Simulation summary

When ScTi2Pt9 in P4/mmm, no. 123 is calculated with r2SCAN meta-GGA, the cell volume V is 183.4 Å³ and the number of atoms in the cell is 12. When Sr4ZrTi3O12 in Pmmm is calculated with DFT (PBEsol), the cell volume V (20 atoms) is 248.2 Å³.